DFT results

PET-OMat-S (machine-learned potential) gives AgInSbS<sub>4</sub> in #74 a cell volume of 665.2 Å³, a number of atoms in the cell of 28 and a volume per atom of 23.76 Å³.
DFT (PBEsol) predicts that InGaAs<sub>2</sub> in #8 has a unit cell volume of 606.6 Å³ and a number of formula units Z of 6.